Calculations on the (0 1 0) facet of SrNdGaO4 [Cmcm] (against: CdTe) with r2SCAN+rVV10 (remark: about 1.7 eV more on a face of like energy; the crystal distorts in a learned potential; 4f levels left out) yield a surface semilocal ionisation energy of 4.87 eV and a surface semilocal electron affinity of 1.09 eV.
With r2SCAN-L, we obtain for VCoSi [Pnma] a density of states within about 0.4 eV of the Fermi level of 0.708 states/eV per atom.
Calculations on AgZrBr6 [C2/m] with HSE06 yield a sizes of the largest moments within atomic spheres (Ag) of 0.30 μB and a sizes of the largest moments within atomic spheres (Br) of 0.13 μB.
With r2SCAN, we obtain for Pd14AlSn [P4/mmm] a magnetic moment of 0.00 μB/atom.